DFT results

PBEsol predicts that YLu2TaO7 (Cmcm) has a unit cell volume of 556.4 Å³ and a number of atoms in the cell of 44.